First-principles data

Within r2SCAN+rVV10, Ba2GeSe4 in Ama2, No. 40 (at 300 K) is found to have a median mean free path Λ of thermal energy carriers of 12 nm, a median group velocity of heat-carrying phonons of 1.5 km/s and a median heat-carrier lifetime of 8.3 ps.

FeRuTe4 in P2/m (at 600 K) was studied in r2SCAN, where its median mean free path Λ of thermal energy carriers equals 37 nm, its median group velocity of heat-carrying phonons equals 2.5 km/s and its median heat-carrier lifetime equals 15 ps.

spinel magnesium thiochromite (at 300 K) was studied in r2SCAN, where its median mean free path Λ of thermal energy carriers equals 140 nm, its median group velocity of heat-carrying phonons equals 3.4 km/s and its median heat-carrier lifetime equals 35 ps.

Within r2SCAN, IrCuSr3O6 in C2/c, No. 15 (at 300 K) is found to have a median mean free path Λ of thermal energy carriers of 30 nm, a median group velocity of heat-carrying phonons of 2.7 km/s and a median heat-carrier lifetime of 10 ps.

Within r2SCAN+U, VZrO4 in C2/m, No. 12 (at 600 K) is found to have a median mean free path Λ of thermal energy carriers of 12 nm, a median group velocity of heat-carrying phonons of 3.2 km/s and a median heat-carrier lifetime of 2.9 ps.

BiNiO5As in P-1, No. 2 (at 600 K) was studied in r2SCAN+U, where its median mean free path Λ of thermal energy carriers equals 23 nm, its median group velocity of heat-carrying phonons equals 2.3 km/s and its median heat-carrier lifetime equals 9.1 ps.

Within r2SCAN, Ni3Sn-type SnMn3 (at 600 K) is found to have a median mean free path Λ of thermal energy carriers of 5.3 nm, a median group velocity of heat-carrying phonons of 2.3 km/s and a median heat-carrier lifetime of 2.5 ps.

Ti2Se in Pnma, No. 62 (at 600 K) was studied in r2SCAN, where its median mean free path Λ of thermal energy carriers equals 20 nm, its median group velocity of heat-carrying phonons equals 3.2 km/s and its median heat-carrier lifetime equals 5.9 ps.

Within r2SCAN, GeTa2O6 in Cc (at 300 K) is found to have a median mean free path Λ of thermal energy carriers of 64 nm, a median group velocity of heat-carrying phonons of 2.7 km/s and a median heat-carrier lifetime of 23 ps.

MnY2Se4 in Fd-3m, No. 227 (at 600 K) was studied in r2SCAN+rVV10, where its median mean free path Λ of thermal energy carriers equals 39 nm, its median group velocity of heat-carrying phonons equals 2.0 km/s and its median heat-carrier lifetime equals 17 ps.

NbFeNi2O6 in R3, No. 146 (at 300 K) was studied in r2SCAN+U, where its median mean free path Λ of thermal energy carriers equals 44 nm, its median group velocity of heat-carrying phonons equals 3.6 km/s and its median heat-carrier lifetime equals 10 ps.

Within r2SCAN, PdZnLa2O6 in P21/c, No. 14 (at 300 K) is found to have a median mean free path Λ of thermal energy carriers of 40 nm, a median group velocity of heat-carrying phonons of 2.7 km/s and a median heat-carrier lifetime of 12 ps.

BiLa3O3 in C2/m, No. 12 (at 300 K) was studied in r2SCAN, where its median mean free path Λ of thermal energy carriers equals 28 nm, its median group velocity of heat-carrying phonons equals 2.0 km/s and its median heat-carrier lifetime equals 13 ps.

YAcO2Se in P4mm (at 300 K) was studied in r2SCAN, where its median mean free path Λ of thermal energy carriers equals 99 nm, its median group velocity of heat-carrying phonons equals 2.4 km/s and its median heat-carrier lifetime equals 36 ps.

ZnDyCsTe3 in Cmcm, No. 63 (at 300 K) was studied in r2SCAN+rVV10, where its median mean free path Λ of thermal energy carriers equals 16 nm, its median group velocity of heat-carrying phonons equals 1.3 km/s and its median heat-carrier lifetime equals 12 ps.

Within r2SCAN+U, Sr3CrB3O9 in R-3, No. 148 (at 300 K) is found to have a median mean free path Λ of thermal energy carriers of 31 nm, a median group velocity of heat-carrying phonons of 3.3 km/s and a median heat-carrier lifetime of 8.4 ps.

Within r2SCAN, PaCrSr2S6 in P21/c, No. 14 (at 600 K) is found to have a median mean free path Λ of thermal energy carriers of 23 nm, a median group velocity of heat-carrying phonons of 2.4 km/s and a median heat-carrier lifetime of 7.5 ps.

magnesium diselenite in Pbcn, No. 60 (at 300 K) was studied in r2SCAN, where its median mean free path Λ of thermal energy carriers equals 28 nm, its median group velocity of heat-carrying phonons equals 2.5 km/s and its median heat-carrier lifetime equals 10 ps.

MgS in R3m (at 300 K) was studied in r2SCAN, where its median mean free path Λ of thermal energy carriers equals 61 nm, its median group velocity of heat-carrying phonons equals 3.3 km/s and its median heat-carrier lifetime equals 16 ps.

Within r2SCAN, Be2Ge2As3P in C2 (at 300 K) is found to have a median mean free path Λ of thermal energy carriers of 300 nm, a median group velocity of heat-carrying phonons of 3.1 km/s and a median heat-carrier lifetime of 88 ps.

ordered SrTe0.75Se0.25 in P2/c, No. 13 (at 300 K) was studied in r2SCAN+rVV10, where its median mean free path Λ of thermal energy carriers equals 34 nm, its median group velocity of heat-carrying phonons equals 1.8 km/s and its median heat-carrier lifetime equals 17 ps.

PtNiSi2 in P21/m, No. 11 (at 300 K) was studied in r2SCAN, where its median mean free path Λ of thermal energy carriers equals 49 nm, its median group velocity of heat-carrying phonons equals 2.6 km/s and its median heat-carrier lifetime equals 16 ps.

Within r2SCAN, ZrCa6O8 in Fm-3m, No. 225 (at 600 K) is found to have a median mean free path Λ of thermal energy carriers of 28 nm, a median group velocity of heat-carrying phonons of 4.3 km/s and a median heat-carrier lifetime of 5.0 ps.

BeZnS2 in I-42d, No. 122 (at 600 K) was studied in r2SCAN, where its median mean free path Λ of thermal energy carriers equals 93 nm, its median group velocity of heat-carrying phonons equals 3.3 km/s and its median heat-carrier lifetime equals 29 ps.

Within r2SCAN, Sr2Si5N8 in Pmn21 (at 600 K) is found to have a median mean free path Λ of thermal energy carriers of 1.7 nm, a median group velocity of heat-carrying phonons of 2.6 km/s and a median heat-carrier lifetime of 0.71 ps.

InGa2Sb3 in Cc (at 300 K) was studied in r2SCAN+rVV10, where its median mean free path Λ of thermal energy carriers equals 340 nm, its median group velocity of heat-carrying phonons equals 2.1 km/s and its median heat-carrier lifetime equals 150 ps.

Within r2SCAN, ZnGeAsP in I212121, No. 24 (at 600 K) is found to have a median mean free path Λ of thermal energy carriers of 130 nm, a median group velocity of heat-carrying phonons of 2.8 km/s and a median heat-carrier lifetime of 36 ps.

Sn2HgMgP4 in I-4, No. 82 (at 600 K) was studied in r2SCAN+rVV10, where its median mean free path Λ of thermal energy carriers equals 30 nm, its median group velocity of heat-carrying phonons equals 1.8 km/s and its median heat-carrier lifetime equals 14 ps.

Within r2SCAN, Rh2O3(II)-type diindium trioxide (at 600 K) is found to have a median mean free path Λ of thermal energy carriers of 37 nm, a median group velocity of heat-carrying phonons of 3.0 km/s and a median heat-carrier lifetime of 11 ps.

VCr2Se4 in C2/m, No. 12 (at 600 K) was studied in r2SCAN, where its median mean free path Λ of thermal energy carriers equals 19 nm, its median group velocity of heat-carrying phonons equals 2.4 km/s and its median heat-carrier lifetime equals 7.5 ps.

Within r2SCAN+rVV10, In2MnSe2S2 in C2, No. 5 (at 600 K) is found to have a median mean free path Λ of thermal energy carriers of 36 nm, a median group velocity of heat-carrying phonons of 1.9 km/s and a median heat-carrier lifetime of 16 ps.

Al5Sc3O12 in Ia-3d, No. 230 (at 300 K) was studied in r2SCAN, where its median mean free path Λ of thermal energy carriers equals 38 nm, its median group velocity of heat-carrying phonons equals 4.9 km/s and its median heat-carrier lifetime equals 5.8 ps.